Computed values

La2IrZn5 (space group Cmcm, orthorhombic) was studied in r²SCAN, where its per-atom electron population of the occupied Zn(3d) states equals 10 and its Zn 3d-band center vs. EF (occupied states) equals -7.36 eV.

Within PET-MAD-S 1.6 (machine-learned potential), SrPt4Ag (space group F-43m, cubic) is found to have a Hill-averaged shear modulus GH of 63.66 GPa, a Young's modulus (Voigt–Reuss–Hill average) of 166.1 GPa, a c11 of 209.8 GPa, a c12 of 107.8 GPa, a c44 of 73.84 GPa and a ν (Hill average) of 0.305.

Within HSE06, Al2(CN2)3 (space group R-3c) is found to have a calculated VBM–CBM gap of 4.21 eV.

Within r2SCAN+rVV10, P-4m2 AlInP2(100) [zincblende (110)] on P213 RuSi(110) is found to have an interface separation energy of 2.07 J/m2, a minimum atom–atom distance between film and substrate of 2.15 Å and a dipole-induced potential shift at the interface of -0.62 eV.

KMgP3O9 (space group P-6c2, hexagonal) was studied in r²SCAN (remark: signs depend on the cell's orientation), where its NLO coefficient d22 equals -0.23 pm/V.

Within PBEsol, Si2CN4 (space group Aea2, orthorhombic) (+1% biaxial strain in the (001) plane) is found to have a lowest zone-center optical phonon frequency (negative if imaginary) of 114.4 cm-1, an average ε∞ of 3.580 and a direction-averaged n(0) of 1.892.

Mg2Rh2PdZn5 (space group P4/mbm) was studied in r²SCAN, where its mean Mg Bader volume equals 6.2 Å3, its mean Rh Bader volume equals 22.6 Å3, its mean Pd Bader volume equals 20.2 Å3 and its mean Zn Bader volume equals 15.3 Å3.

Within PET-OMat-S (machine-learned potential), GeSiCSn (space group Pmm2, orthorhombic) is found to have a mean atomic volume of 18.8 A^3/atom.

CdCoNiIn (space group F-43m) was studied in r²SCAN (remark: not the ground state; doubtful), where its mean atomic volume equals 15.3 A^3/atom.

Li3YbSb2 (space group P-3m1, trigonal) was studied in r²SCAN, where its ΔEf equals -0.89 eV/atom.

Indium substituting for magnesium in CsMg4Bi3 (space group P4/mmm, tetragonal) (1 in 16) was studied in r²SCAN, where its lattice constant a equals 4.858 Å, its unit-cell parameter c equals 11.62 Å and its relative change in volume per atom equals 0.955 %.

NaTlBi4 (space group Pmmm, orthorhombic) was studied in r2SCAN, from the optical spectrum, where its plasma frequency ωp of the free electrons equals 6.20 eV.